Simulation summary

When Pd5Al2Si (Pbam) is calculated with LDA, the unit cell volume is 218.6 Å³, the number of formula units Z is 2 and the volume per atom is 13.66 Å³.